Calculated properties

crystal; symmetry; method; ΔH_f [eV per atom]
ordered CaPd2As1.5P0.5; P-4m2, tetragonal; r²SCAN; -0.78
Mg2TiPd3; P4/mmm; r²SCAN; -0.65